DFT results

| Formula | Space group | Method | Unit cell volume [Å³] | Number of atoms in the cell |
|---|---|---|---|---|
| NaBaBO3 | C2/m | DFT-r2SCAN | 323.5 | 24 |